- Ga$_2$Al$_4$AsBi$_5$ [P3m1, #156]: r²SCAN+D3(BJ) theoretical bandgap 0.0 eV